Q: What does r²SCAN+rVV10 give for Bi2O2IBr [P4mm]?
A: The vertical distance between the top and bottom atoms of a layer is 5.92 Å, the layer strain upon isolation from the bulk is -0.3 %, the stacking period per layer in the parent crystal is 8.73 Å and the minimum interlayer atom–atom distance is 4.01 Å.

Task: estimate the r²SCAN+rVV10 result for Bi2Se2S [R3m].
Answer: vertical distance between the top and bottom atoms of a layer 6.89 Å, layer strain upon isolation from the bulk -0.3 %, stacking period per layer in the parent crystal 9.63 Å and minimum interlayer atom–atom distance 3.64 Å

Q: What does r²SCAN+U+rVV10 give for Br2Ti [No. 164]?
A: The vertical distance between the top and bottom atoms of a layer is 3.04 Å, the layer strain upon isolation from the bulk is 0.0 %, the stacking period per layer in the parent crystal is 6.21 Å and the minimum interlayer atom–atom distance is 3.89 Å.

Q: What does r²SCAN+rVV10 give for C6H4Cl2N2NiO [P2/c]?
A: The vertical distance between the top and bottom atoms of a layer is 11.00 Å, the stacking period per layer in the parent crystal is 8.86 Å and the minimum interlayer atom–atom distance is 2.34 Å.